According to r2SCAN+U, Ni3TiO5 in C2/m has a volume per atom of 10.1 Å³/atom.